First-principles data

Formula & Space group & Theory & Volume of the unit cell (hexagonal axes) [Å³] & Number of formula units Z & Volume per atom [Å³] \\
\hline
RbBiS$_{2}$ & R-3m & r²SCAN+rVV10 & 340.1 & 3 & 28.34 \\